DFT results

CsYUSe5 (space group No. 63); r²SCAN+rVV10; E_hull 0.0 meV per atom; E_coh 4.73 eV atom⁻¹; density ρ 5.82 g cm⁻³; spin-orbit-corrected formation energy per atom -1.646 eV atom⁻¹
Ba4ZrTaRu2O12 (space group No. 166); PBEsol (remark: doubtful: the average over energy may be far from the value at the Fermi level itself, and can even change the other way); average DOS within approximately ±0.4 eV of the Fermi level 0.296 states/eV per atom; spin polarization near the Fermi level -62.57 %
CaSc2O4 (space group No. 63), lithium-on-calcium substitution; r²SCAN with HSE06 band edges; no. of unpaired electrons for defect charge +1 0.00; no. of unpaired electrons for defect charge 0 1; no. of unpaired electrons for defect charge -1 0.00
ZrTaNb (space group No. 156); PBEsol; E_f 0.1 eV atom⁻¹